When ordered Ge₀.₅Si₀.₅O₂ (P4̄2₁m) (+0.8% biaxial strain parallel to (100)) is calculated with DFT (PBEsol), the static dielectric constant is 12.6.

We ran r2SCAN+D3(BJ)-ATM on Lu₂SrS₂H₄ (I4/mmm) and found that its static dielectric constant is 15.2.